## Mn2CoRu in P4/mmm, no. 123
r2SCAN meta-GGA results
reflectance (450 nm): 56 %
reflectance (550 nm): 55 %
reflectance (633 nm): 54 %
reflectance (650 nm): 54 %

## ScPd8Cu2 in C2/m
r2SCAN meta-GGA results
reflectance (450 nm): 58 %
reflectance (550 nm): 62 %
reflectance (633 nm): 64 %
reflectance (650 nm): 64 %

## BaAu4Ga in C2/m, no. 12
r2SCAN meta-GGA results
reflectance (450 nm): 58 %
reflectance (550 nm): 66 %
reflectance (633 nm): 67 %
reflectance (650 nm): 67 %

## ScVSi in P4/nmm
r2SCAN meta-GGA results
reflectance (450 nm): 56 %
reflectance (550 nm): 52 %
reflectance (633 nm): 52 %
reflectance (650 nm): 52 %

## Mg8AgIn2 in P4/mmm, no. 123
r2SCAN meta-GGA results
reflectance (450 nm): 84 %
reflectance (550 nm): 83 %
reflectance (633 nm): 83 %
reflectance (650 nm): 83 %

## Ti2Cd in I4/mmm, no. 139
r2SCAN meta-GGA results
reflectance (450 nm): 56 %
reflectance (550 nm): 59 %
reflectance (633 nm): 57 %
reflectance (650 nm): 57 %

## BaPt2Cu in R-3m, no. 166
r2SCAN meta-GGA results
reflectance (450 nm): 44 %
reflectance (550 nm): 42 %
reflectance (633 nm): 48 %
reflectance (650 nm): 49 %

## LaAl2 in Imma
r2SCAN meta-GGA results
reflectance (450 nm): 58 %
reflectance (550 nm): 58 %
reflectance (633 nm): 56 %
reflectance (650 nm): 55 %

## ScCo4Ru in F-43m, no. 216
r2SCAN meta-GGA results
reflectance (450 nm): 59 %
reflectance (550 nm): 59 %
reflectance (633 nm): 62 %
reflectance (650 nm): 62 %

## Ba3Ga2Si3 in Cmcm, no. 63
r2SCAN meta-GGA results
reflectance (450 nm): 49 %
reflectance (550 nm): 48 %
reflectance (633 nm): 46 %
reflectance (650 nm): 45 %

## La3Pd2Pt2Ge4 in Immm, no. 71
r2SCAN meta-GGA results
reflectance (450 nm): 38 %
reflectance (550 nm): 37 %
reflectance (633 nm): 42 %
reflectance (650 nm): 44 %

## Sc6Ge2P3Se in C2/m, no. 12
r2SCAN meta-GGA results
reflectance (450 nm): 41 %
reflectance (550 nm): 38 %
reflectance (633 nm): 41 %
reflectance (650 nm): 41 %

## LaZnSn in P-6m2, no. 187
r2SCAN meta-GGA results
reflectance (450 nm): 45 %
reflectance (550 nm): 44 %
reflectance (633 nm): 40 %
reflectance (650 nm): 40 %

## Ba3Au2In3 in Cmcm
r2SCAN meta-GGA results
reflectance (450 nm): 46 %
reflectance (550 nm): 44 %
reflectance (633 nm): 47 %
reflectance (650 nm): 46 %

## ScTi2Cu4 in I4/mmm, no. 139
r2SCAN meta-GGA results
reflectance (450 nm): 47 %
reflectance (550 nm): 53 %
reflectance (633 nm): 57 %
reflectance (650 nm): 57 %

## CsIr2Sb2 in I4/mmm, no. 139
r2SCAN+rVV10 results
reflectance (450 nm): 37 %
reflectance (550 nm): 42 %
reflectance (633 nm): 41 %
reflectance (650 nm): 41 %

## Ir3PtB3 in R-3, no. 148
r2SCAN meta-GGA results
reflectance (450 nm): 47 %
reflectance (550 nm): 54 %
reflectance (633 nm): 57 %
reflectance (650 nm): 58 %

## HfZrP in Pnma
r2SCAN meta-GGA results
reflectance (450 nm): 46 %
reflectance (550 nm): 50 %
reflectance (633 nm): 52 %
reflectance (650 nm): 53 %

## Ti2MnCo in Fm-3m, no. 225
r2SCAN meta-GGA results
reflectance (450 nm): 61 %
reflectance (550 nm): 56 %
reflectance (633 nm): 56 %
reflectance (650 nm): 56 %

## Ba5Mg4In in P4/mmm, no. 123
r2SCAN meta-GGA results
reflectance (450 nm): 51 %
reflectance (550 nm): 57 %
reflectance (633 nm): 52 %
reflectance (650 nm): 51 %

## YMg16Al12 in I-43m, no. 217
r2SCAN meta-GGA results
reflectance (450 nm): 81 %
reflectance (550 nm): 81 %
reflectance (633 nm): 82 %
reflectance (650 nm): 81 %

## Sr2PdAg2 in C2/m, no. 12
r2SCAN meta-GGA results
reflectance (450 nm): 46 %
reflectance (550 nm): 55 %
reflectance (633 nm): 53 %
reflectance (650 nm): 54 %

## NbRhPt3 in Cmcm, no. 63
r2SCAN meta-GGA results
reflectance (450 nm): 64 %
reflectance (550 nm): 64 %
reflectance (633 nm): 62 %
reflectance (650 nm): 62 %

## Li2AuIn in F-43m, no. 216
r2SCAN meta-GGA results
reflectance (450 nm): 67 %
reflectance (550 nm): 87 %
reflectance (633 nm): 90 %
reflectance (650 nm): 90 %

## BaCaCu10 in Pmmm
r2SCAN meta-GGA results
reflectance (450 nm): 53 %
reflectance (550 nm): 58 %
reflectance (633 nm): 64 %
reflectance (650 nm): 66 %

## W3Rh5 in Amm2, no. 38
r2SCAN meta-GGA results
reflectance (450 nm): 63 %
reflectance (550 nm): 61 %
reflectance (633 nm): 62 %
reflectance (650 nm): 62 %

## Hf2PtCu in P21/m
r2SCAN meta-GGA results
reflectance (450 nm): 41 %
reflectance (550 nm): 52 %
reflectance (633 nm): 57 %
reflectance (650 nm): 57 %

## Pd6AgAl in P4/mmm
r2SCAN meta-GGA results
reflectance (450 nm): 60 %
reflectance (550 nm): 62 %
reflectance (633 nm): 64 %
reflectance (650 nm): 64 %

## ScPdAu6 in C2/m, no. 12
r2SCAN meta-GGA results
reflectance (450 nm): 53 %
reflectance (550 nm): 49 %
reflectance (633 nm): 52 %
reflectance (650 nm): 53 %

## Ni3Au2Al2 in R-3m, no. 166
r2SCAN meta-GGA results
reflectance (450 nm): 40 %
reflectance (550 nm): 55 %
reflectance (633 nm): 60 %
reflectance (650 nm): 61 %

## Pd8Zn3As2 in Cmmm, no. 65
r2SCAN meta-GGA results
reflectance (450 nm): 51 %
reflectance (550 nm): 54 %
reflectance (633 nm): 59 %
reflectance (650 nm): 60 %

## FeRh2O6 in P-31m, no. 162
r2SCAN+U results
reflectance (450 nm): 26 %
reflectance (550 nm): 28 %
reflectance (633 nm): 29 %
reflectance (650 nm): 29 %